Simulation summary

hexagonal Y2Rh9B6 [P6/mmm] by DFT-r2SCAN → theoretical band gap E_g 0.00 eV